Zr2HfS4Se2 (space group P-3m1); optB88-vdW; unit cell volume (Z = 1) 210.7 Å³
CuCaOSe (space group P4/nmm); DFT-PBEsol; volume of the unit cell (8 atoms) 154.1 Å³
Ca2Au2AsP (space group P3m1); SG4; unit-cell volume 125.8 Å³; number of atoms in the cell 6; volume per atom 20.97 Å³
orthorhombic Cu3LaBa2O7; DFT-r2SCAN; cell volume 179.2 Å³; number of formula units Z 1
Zr2N (space group P4_2/mnm); MACE-MPA-0 (machine-learned potential); cell volume V 97.52 Å³; number of atoms in the cell 6; volume per atom 16.25 Å³
SrYGaS4 (space group P21/m); DFT-r2SCAN; unit cell volume 332.4 Å³; number of formula units Z 2
AlCo5 (space group P-62m); EAM (force field); unit cell volume 71.07 Å³; number of atoms in the cell 6; volume per atom 11.85 Å³
SnFCl (space group P4/nmm); AM05; unit cell volume (6 atoms) 116.8 Å³
Ti2Sc2C3 (space group C2/m); DFT-r2SCAN; unit cell volume (14 atoms) 187.3 Å³
GdScO3 (space group Pnma); r2SCAN+D4; unit cell volume 248.4 Å³; number of formula units Z 4
Ti3PdC2 (space group P63/mmc); DFT-r2SCAN; unit-cell volume 145.8 Å³; number of formula units Z 2; volume per atom 12.15 Å³
B2 HgLi; DFT-PBEsol; cell volume (Z = 1) 34.69 Å³